Calculated properties

With r2SCAN+rVV10, we obtain for C15H15N3O5S (P-1, #2) an energy above hull of 191 meV/atom, a cohesive energy of 4.99 eV/atom and a density of 1.59 g/cm³.
With r2SCAN, we obtain for GaNbF6 (R-3) an energy above hull of 74 meV/atom, a cohesive energy of 4.75 eV/atom and a density of 3.27 g/cm³.
Calculations on a neutral missing phosphorus atom (v_P) in filled skutterudite TbRu4P12 (34-atom host supercell, chemical potentials taken from the elemental phases) with PBEsol yield a formation energy of 3.5 eV.
Calculations on Pt2NiCu2Al7 (Cm, #8) with AM05 (remark: doubtful: it includes the strain energy of another functional's geometry) yield a formation energy of -0.4 eV per atom.